{"compound": "MnGaB", "space_group": "Cmmm", "method": "DFT (r2SCAN)", "unit-cell volume (12 atoms) [Å³]": 140.0}
{"compound": "orthorhombic NaUTiS₄", "space_group": "Imma, #74", "method": "DFT (r2SCAN)", "cell volume (Z = 4) [Å³]": 657.2}
{"compound": "tetragonal Zr₂VAs₂", "space_group": "P4/nmm, #129", "method": "r2SCAN+rVV10", "volume of the unit cell [Å³]": 178.1, "number of formula units Z": 2, "volume per atom [Å³]": 17.81}
{"compound": "cubic Ba₂MoReO₆", "space_group": "Fm3̄m, #225", "method": "r2SCAN+U", "cell volume [Å³]": 541.6, "number of atoms in the cell": 40}
{"compound": "triclinic C₄N₅S₃", "space_group": "P1̄, #2", "method": "DFT (LDA)", "unit cell volume [Å³]": 298.1, "number of atoms in the cell": 24}
{"compound": "InS", "space_group": "P-3m1", "method": "HSE06+D3", "cell volume (Z = 2) [Å³]": 101.0}
{"compound": "LaMg11Pt", "space_group": "C2/m", "method": "DFT (r2SCAN)", "unit cell volume (Z = 2) [Å³]": 586.0}
{"compound": "tetragonal Zr₂CN", "space_group": "P4/mmm, #123", "method": "DFT (r2SCAN)", "unit cell volume (Z = 1) [Å³]": 50.27}
{"compound": "orthorhombic Hf₂NbO₆Br", "space_group": "Cmcm, #63", "method": "r2SCAN+rVV10", "conventional cell volume (40 atoms) [Å³]": 618.0, "volume per atom [Å³]": 15.45}
{"compound": "ScGaAlN3", "space_group": "I4mm", "method": "SCAN", "cell volume (12 atoms) [Å³]": 117.5, "volume per atom [Å³]": 9.790}
{"compound": "orthorhombic Ti₂O₃(SO₄)", "space_group": "F222, #22", "method": "hybrid DFT (HSE06)", "unit cell volume [Å³]": 714.0, "number of atoms in the cell": 40}
{"compound": "B1 ZnO", "method": "r2SCAN+D3(BJ)", "cell volume V (8 atoms) [Å³]": 76.84, "volume per atom [Å³]": 9.605}